First-principles data

GaNiV$_{4}$ (space group Cmmm) was studied in HSE06, where its min. optical phonon freq. at Γ (imag. as negative) equals -83.27 cm^-1.

A Se-site vacancy in cobalt phosphoselenide (space group Pbca) (at the chemical potential limit most favorable to the defect) was studied in r²SCAN with HSE06 band edges, where its formation energy with the Fermi level at midgap equals 2.96 eV.

Within r2SCAN, PbPoMnO6 (space group P312) is found to have a maximum atom-resolved spin moment of 2.761 μB.

ZnFrI$_{3}$ (space group Cmc2$_{1}$) was studied in r²SCAN+rVV10, where its E above hull equals 0.0 meV per atom, its density equals 5.24 g cm⁻³ and its spin-orbit-corrected formation energy per atom equals -1.121 eV/atom.

Within r²SCAN+rVV10, C$_{20}$H$_{16}$Cl$_{2}$O$_{4}$ (space group P$\bar{1}$) is found to have a Cl 3p orbital occupancy per atom of 5.1 and an occupied Cl 3p band centre relative to the VBM of -2.79 eV.

Within r²SCAN+rVV10, C$_{5}$H$_{6}$ClNO$_{4}$S$_{2}$ (space group P2$_{1}$/c) is found to have a C 2p orbital occupancy per atom of 2.3, an occupied C 2p band centre relative to the VBM of -4.83 eV, a H 1s orbital occupancy per atom of 0.7, an occupied H 1s band centre relative to the VBM of -4.77 eV, an O 2p orbital occupancy per atom of 4.5 and an occupied O 2p band centre relative to the VBM of -3.44 eV.

Within r²SCAN+rVV10, WTe$_{2}$O$_{8}$ (space group P$\bar{3}$m1) is found to have a DOS within ~0.4 eV of E$_{F}$ of 0.216 states/eV per atom.

Zr5Sb3 (space group Pnma) was studied in r2SCAN, where its shear modulus equals 46.3 GPa, its E-modulus equals 122 GPa, its ν equals 0.32, its density equals 7.48 g cm⁻³, its inverse volume compressibility equals 114 GPa and its universal anisotropy equals 0.25.

Within PBEsol+D3, ZnMgS$_{2}$(010) (space group Pmc2$_{1}$) (6.8 Å slab) is found to have a surface ionization potential of 6.26 eV.

rhombohedral barium bismuthate (space group R$\bar{3}$) was studied in r²SCAN shifted to the HSE06 gap, where its n$_{∞}$ equals 2.71, its optical permittivity ε$_{opt}$ equals 7.35, its refractive index at 589 nm equals 1.97, its long-wavelength Δn equals 0.086, its optical anisotropy Δn (589 nm) equals 0.248 and its direct absorption onset at α = 1 μm⁻¹ equals 1.83 eV. In the lab, BaBiO3 (C2/m) shows an electronic permittivity of 5.7.

Within r2SCAN, AuCu$_{2}$Ca$_{6}$ (space group Immm) is found to have a formation energy from the elements of -0.20 eV/atom.

a film of crystalline NbAlC$_{2}$ on amorphous HfO$_{2}$, with 7 O/nm² at the interface was studied in r2SCAN (remark: a learned potential made the glass), where its separated-electrode WF equals 5.203 eV.